* VNbS₄ (space group Cmmm): DFT-PBE unit-cell volume (Z = 2) 230.7 Å³
* V2AlC MAX phase (space group P63/mmc): DFT-PBEsol unit-cell volume (Z = 2) 93.45 Å³, volume per atom 11.68 Å³
* Sn₂SeTe (space group R3̄m): DFT-PBE volume of the conventional unit cell (hexagonal axes) 363.1 Å³, number of formula units Z 3
* Zr2MnRh (space group P4/mmm): DFT-PBEsol unit cell volume (Z = 1) 65.18 Å³
* Fe₂Pd (space group I4/mmm): MACE-MPA-0 (machine-learned potential) unit cell volume 80.61 Å³, number of atoms in the cell 6
* O3-type NaCrS₂: DFT-PBE conventional cell volume (hexagonal axes) 216.8 Å³, number of atoms in the cell 12, volume per atom 18.06 Å³
* AuCd-type MoIr: DFT (r2SCAN) unit cell volume 58.92 Å³, number of atoms in the cell 4
* Li₄Mg₃Hg (space group R3m): DFT (r2SCAN) conventional cell volume (hexagonal axes) 457.7 Å³, number of formula units Z 3
* LaPt5Ga2 (space group Immm): DFT (r2SCAN) conventional cell volume (16 atoms) 283.2 Å³
* D022 TiAl₃: PET-OMat-S (machine-learned potential) cell volume 126.8 Å³, number of formula units Z 2
* ZnCd4SSe2Te2 (space group Cm): PET-OMat-S (machine-learned potential) cell volume V 600.6 Å³, number of atoms in the cell 20, volume per atom 30.03 Å³
* NaAgF₂ (space group P6₃/mmc): PET-MAD-S 1.6 (machine-learned potential) unit-cell volume 105.4 Å³, number of formula units Z 2
* Mo₆IrCu (space group Pm3̄): MACE-MPA-0 (machine-learned potential) unit cell volume (Z = 1) 121.7 Å³
* SnPbBr₄ (space group P2/m): rev-vdW-DF2 cell volume V (Z = 1) 209.2 Å³
* zinc-blende BeSe (space group F4̄3m): r²SCAN+rVV10 unit-cell volume 136.4 Å³, number of formula units Z 4
* Sr₂LuSbO₆ (space group C2/m): MACE-MPA-0 (machine-learned potential) conventional cell volume (Z = 2) 280.6 Å³
* In₄PAs₂Sb (space group R3m): SevenNet-l3i5 (machine-learned potential) unit cell volume (hexagonal axes, 24 atoms) 731.8 Å³, volume per atom 30.49 Å³
* CaCO₃ (space group Imm2): vdW-DF-C09 cell volume 115.6 Å³, number of formula units Z 2
* RuIrGa₂ (space group Fm3̄m): PET-OMAD-S (machine-learned potential) cell volume 215.9 Å³, number of formula units Z 4, volume per atom 13.49 Å³
* CSi₅ (space group P3m1): DFT (LDA) unit-cell volume 97.69 Å³, number of atoms in the cell 6, volume per atom 16.28 Å³
* NbRuB (space group P-62m): PET-OMat-S (machine-learned potential) unit cell volume 112.0 Å³, number of atoms in the cell 9
* CrOF (space group Pmn2₁): HSE06+D3 cell volume (6 atoms) 61.92 Å³
* In₄Al₂P₅As (space group P3m1): GFN1-xTB (tight binding) conventional cell volume 295.9 Å³, number of formula units Z 1, volume per atom 24.65 Å³
* RbMg₂AsSe (space group I4̄m2): DFT-PBEsol unit cell volume 317.9 Å³, number of atoms in the cell 10